Calculated properties

Calculations on Bi2Ti2O7 in Ima2 with r2SCANh yield a magnetic moment per formula unit of 0.00 μB. Calculations on NbFeSe4 in P-6m2 with DFT-PBE (remark: doubtful: the run may have ended in a false, metastable or unconverged electronic or spin state) yield a magnetic moment of 0.00 μB/formula unit. With DFT-HSE06, we obtain for Ir5Rh4Co in P4/mmm (remark: other calculations of this phase find no net moment) a magnetic moment of 2.07 μB per formula unit. Calculations on Cs2CaI4 in I4/mmm with r2SCAN+rVV10 yield a net moment per formula unit of 0.00 μB. With HSE06+D3, we obtain for Cu3Ti8Te in C2/m a net moment of 0.00 μB/formula unit. Calculations on CuBiTe2 in P-3m1 with DFT-HSE06 yield a total magnetic moment of 0.00 μB per formula unit. With DFT-HSE06, we obtain for spinel Sc2ZnS4 a magnetic moment of 0.00 μB/formula unit. Calculations on Zn2Mn2CsSb3 in P63/mmc with r2SCAN+rVV10 yield a magnetic moment of 0.00 μB per formula unit. With DFT-r2SCAN, we obtain for L10 PdMn in P4/mmm a magnetic moment per formula unit of 0.00 μB. With DFT-r2SCAN, we obtain for SrCuSi in P63/mmc a total spin moment per formula unit of 0.00 μB. Calculations on CoPd4Sb2 in P63cm with r2SCAN+rVV10 (remark: the magnetic order is undecided) yield a magnetic moment of 0.00 μB per formula unit. Calculations on infinite-layer CoCaO2 in P4/mmm with DFT (LDA) (remark: another spin order may be lower) yield a total magnetic moment of 1.61 μB per formula unit. Calculations on InMn2N in P63/mmc with DFT-r2SCAN (remark: not the ground state) yield a net magnetic moment of 4.67 μB/formula unit. With DFT-r2SCAN, we obtain for Pb2IrO6 in Pnnm a total spin moment of 0.00 μB per formula unit. Calculations on TcUTl2O6 in Fm-3m with DFT-r2SCAN yield a total spin moment per formula unit of 0.00 μB. With r2SCAN+U, we obtain for FeNiSr2O6 in Fm-3m a total magnetization per formula unit of 4.69 Bohr magnetons.